With BEEF-vdW, we obtain for TiPbSe [P4/nmm] a density of states within about 0.2 eV of the Fermi level of 0.725 states/eV per atom. With PBEsol+SOC, we obtain for Hf2VSn [P4/mmm] a density of states within about 0.2 eV of the Fermi level of 0.928 states/eV per atom. Calculations on HfNbCN [R3m] with r2SCAN yield a density of states within about 0.2 eV of the Fermi level of 0.327 states/eV per atom, a mean Fermi velocity of 6.764 10⁵ m/s, a Drude plasma energy (mean over directions) of 6.439 eV, a Drude plasma energy (in the basal plane) of 7.105 eV, a Drude plasma energy (along c) of 4.842 eV and a resistivity times mean free path, ρλ (mean over directions) of 9.163 10⁻¹⁶ Ω m². Calculations on AgYAl [P63/mmc] with OFR2 yield a density of states within about 0.2 eV of the Fermi level of 0.561 states/eV per atom. Calculations on Y2Ni2Ga [Immm] (biaxially strained by +1.5% in the (001) plane) with PBEsol yield a density of states within about 0.2 eV of the Fermi level of 0.691 states/eV per atom, an energy relative to the unstrained cell of 3.932 meV/atom and a mean in-plane stress, positive in tension of 2.325 GPa. With HSE06, we obtain for RhPtCuAl6 [P4mm] a density of states within about 0.2 eV of the Fermi level of 0.329 states/eV per atom. Calculations on V6CuNi [Pm-3] with LDA yield a density of states within about 0.2 eV of the Fermi level of 1.514 states/eV per atom. With PBEsol, we obtain for HfTa2C [Cmmm] a density of states within about 0.2 eV of the Fermi level of 0.468 states/eV per atom and a mean Fermi velocity of 3.980 10⁵ m/s. Calculations on Sc2LaCu [P4mm] with LDA yield a density of states within about 0.2 eV of the Fermi level of 1.637 states/eV per atom, a mean Fermi velocity of 2.045 10⁵ m/s and a largest spin moment on one atom of 0.000 μB. Calculations on TaMnPd6 [P4/mmm] (10 GPa) with r2SCAN yield a density of states within about 0.2 eV of the Fermi level of 0.281 states/eV per atom, a spin polarisation near the Fermi level of 19.62 %, a largest spin moment on one atom of 4.295 μB and an orbital moment of the most magnetic element of 0.010 μB. With BEEF-vdW, we obtain for Pd5NiGe4 [Pm] a density of states within about 0.2 eV of the Fermi level of 0.211 states/eV per atom. With PBEsol, we obtain for La2RhGa4Ge2 [I4/mmm] a density of states within about 0.2 eV of the Fermi level of 0.452 states/eV per atom, a shear modulus (Hill average) of 49.02 GPa, a Young's modulus (Hill average) of 123.1 GPa, an elastic constant C11 of 157.9 GPa, an elastic constant C12 of 47.72 GPa and an elastic constant C13 of 43.34 GPa. Calculations on Mg2GaSi [Amm2] (-1.5% uniaxial strain along [100]) with r2SCAN+SOC yield a density of states within about 0.2 eV of the Fermi level of 0.165 states/eV per atom, a mean Fermi velocity of 9.958 10⁵ m/s, an energy relative to the unstrained cell of 1.739 meV/atom and a uniaxial stress, positive in tension of -1.989 GPa. Calculations on the (100) surface of Au3Cu [I4/mmm] (5.9 Å film) with LDA (remark: doubtful) yield a density of states within about 0.2 eV of the Fermi level of 0.313 states/eV per atom. With PBEsol, we obtain for Ba2In6Cd [P-3m1] a density of states within about 0.2 eV of the Fermi level of 0.521 states/eV per atom. With PBEsol, we obtain for La3GeS2 (0 1 0) [Immm] (t_film = 8.9 Å) a density of states within about 0.2 eV of the Fermi level of 0.447 states/eV per atom.